Compound, Symmetry, Functional, Remark, Result
Mn₃ZnS₂Te₂, R3m, PBEsol+DMFT, not the ground state, maximum dynamically screened moment of a d shell in the paramagnetic state 4.834 μB; largest instantaneous d-electron local moment 4.851 μB
CuAg8, Immm, r2SCAN meta-GGA, -, unscreened intraband plasma energy 8.98 eV; minimum Drude plasma frequency over polarization directions 8.90 eV; lowest-energy plasmon 7.20 eV; −ε1/ε2 at 633 nm 11; percentage of solar radiation absorbed by an opaque slab 10 %; visible light transmission (VLT) through a 10 nm film 59 %